Calculated properties

Q: What does WC give for a two-dimensional structure of Sc2Se3 (remark: doubtful: it includes the strain energy of another functional's geometry)?
A: The formation enthalpy is -1.68 eV/atom.

Task: estimate the WC result for IrB2 (No. 59) (remark: doubtful: it includes the strain energy of another functional's geometry).
Answer: formation enthalpy -0.11 eV/atom

Task: estimate the r2SCAN+rVV10 result for K3Sr2Cl7 (No. 139).
Answer: formation enthalpy -2.48 eV/atom

In experiments on VO2 (monoclinic, P21/c), the formation enthalpy is -713.8 kJ/mol (298 K).
Q: What does r2SCAN+U give for VO2 (No. 14)?
A: The formation enthalpy is -2.44 eV/atom.

Task: estimate the r2SCAN+rVV10 result for AgIn7Te4Se16 (No. 82).
Answer: formation enthalpy -0.39 eV/atom

Q: What does r²SCAN give for AgPa3N4S2 (R3m)?
A: The formation enthalpy is -1.79 eV/atom.

Q: What does HSE give for Cu2CaGeTe4 (No. 82) (remark: doubtful: it includes the strain energy of another functional's geometry)?
A: The formation enthalpy is -0.47 eV/atom.

Task: estimate the MS0 result for C10H8N2Te2 (No. 14) (remark: doubtful: it includes the strain energy of another functional's geometry).
Answer: formation enthalpy 0.06 eV/atom

Q: What does r2SCAN+D3 give for orthorhombic YbFeO3?
A: The formation enthalpy is -2.62 eV/atom.

Q: What does r²SCAN give for LaAlIrO6 (No. 163)?
A: The formation enthalpy is -2.31 eV/atom.

Q: What does r2SCAN+rVV10 give for InGaSb2 (No. 122)?
A: The formation enthalpy is -0.20 eV/atom.

Q: What does r²SCAN give for Zr6MoRh5 (Cmmm)?
A: The formation enthalpy is -0.72 eV/atom.

Q: What does r2SCAN+rVV10 give for C9H20Cl2N2O5Pt (No. 2)?
A: The formation enthalpy is -0.45 eV/atom.

Task: estimate the HSE result for SrNiSO6 (No. 149).
Answer: formation enthalpy -1.48 eV/atom

Task: estimate the MACE-MPA-0 (machine-learned potential) result for Ta6V6PdPt3 (No. 146).
Answer: formation enthalpy -0.37 eV/atom

Q: What does r²SCAN give for Nb5Se2S2 (P42/n)?
A: The formation enthalpy is -0.91 eV/atom.